Simulation summary

Zn5GaAl6 in C2/m
functional: r2SCAN
V_zz(Ga): -3.16 ×10²¹ V/m²
asymmetry parameter η of the Ga EFG tensor: 0.00
magnitude of C_Q(Ga): 13.1 MHz
highest-frequency Ga NQR line: 6.54 MHz

Ag₄Au₃Sn in Immm
functional: r2SCAN
real part of the relative permittivity at 633 nm: -19
imaginary part of the dielectric function at 633 nm: 9.1